Calculated properties

When cubic PuInF6 (space group Fm-3m) is calculated with r²SCAN, the theoretical minimum direct band gap is 1.20 eV.
We ran HSE06 on tetragonal AgTmS2 (space group I41md) (remark: 4f levels left out) and found that its theoretical minimum direct band gap is 3.20 eV.
We ran r2SCAN+rVV10 on tetragonal SnRaK2Te4 (space group I-42m) and found that its theoretical minimum direct band gap is 1.13 eV and its bandgap calculated with spin–orbit coupling (SOC) is 1.06 eV.
We ran r²SCAN on triclinic Ru3Sr2O10 (space group P-1) and found that its theoretical minimum direct band gap is 0.47 eV.